DFT results

Task: estimate the r²SCAN+D3(BJ) result for C12H32N2S9 (No. 5).
Answer: volume of the unit cell 1266 Å³ and number of formula units Z 2

Q: What does DFT (r2SCAN) give for ZrRuNiZn (No. 47)?
A: The volume of the unit cell is 57.92 Å³ and the number of formula units Z is 1.

Q: What does DFT-PBEsol give for L12 Co3Pt?
A: The volume of the unit cell (4 atoms) is 46.83 Å³.

Task: estimate the DFT (r2SCAN) result for B11 TiAu (P4/nmm).
Answer: volume of the unit cell (Z = 2) 67.68 Å³

Q: What does DFT (r2SCAN) give for CeRhAl (No. 62)?
A: The volume of the unit cell is 474.7 Å³, the number of formula units Z is 8 and the volume per atom is 19.78 Å³.

Q: What does HISS give for ZrZn5 (No. 65)?
A: The volume of the unit cell (12 atoms) is 191.9 Å³.

Task: estimate the DFT-PBEsol result for ordered Hf0.5Ti0.5O2 (No. 4).
Answer: volume of the unit cell (12 atoms) 125.5 Å³ and volume per atom 10.46 Å³

Q: What does HISS give for SrCa2LaRu (P4/mmm)?
A: The volume of the unit cell (5 atoms) is 184.0 Å³.

Q: What does DFT-PBEsol give for copper gallium sulfide (No. 194)?
A: The volume of the unit cell is 151.6 Å³ and the number of formula units Z is 2.

Q: What does DFT (r2SCAN) give for AgGaSi2As4 (No. 82)?
A: The volume of the unit cell is 357.0 Å³ and the number of atoms in the cell is 16.

Task: estimate the SevenNet-0 (machine-learned potential) result for SrAl2ZrO6 (No. 123).
Answer: volume of the unit cell 103.8 Å³, number of formula units Z 1 and volume per atom 10.38 Å³

Task: estimate the DFT (r2SCAN) result for HgCd2SSe2 (No. 8).
Answer: volume of the unit cell 334.6 Å³ and number of atoms in the cell 12